Compound  Space group  Case  Theory  Remark  Result
B7 Nb3 Ni1  Cmcm  -  r2SCAN  -  Nb 4d partial density of states at the Fermi level per eV per Nb atom 0.66; Ni 3d partial density of states at the Fermi level per eV per Ni atom 0.66; B 2p partial density of states at the Fermi level per eV per B atom 0.13
Ba1 F6 Rb1 Rh1  F-43m  -  PET-MAD-S 1.6 (machine-learned potential)  without LO-TO splitting  highest optical phonon frequency at Γ 537 1/cm
RbSnIO6  P6322  holes  r²SCAN + spin-orbit coupling  The holes are so heavy that they may hop rather than move in bands, which the calculation assumes  Seebeck coefficient at 300 K and a carrier concentration of 1e+18 cm⁻³ 722 uV/K; Seebeck coefficient at 300 K and a carrier concentration of 1e+19 cm⁻³ 523 uV/K; Seebeck coefficient at 300 K and a carrier concentration of 1e+20 cm⁻³ 327 uV/K; Seebeck coefficient at 300 K and a carrier concentration of 1e+21 cm⁻³ 143 uV/K
Hg2 K2 S1 Te2  C2/m  -  r²SCAN+rVV10 shifted to the HSE06 gap  -  long-wavelength refractive index 2.75; ε_∞ 7.58; refractive index n (λ = 589 nm) 3.09; long-wavelength birefringence 0.422; birefringence Δn at 589 nm 0.597; direct absorption edge (α = 1 μm⁻¹) 1.53 eV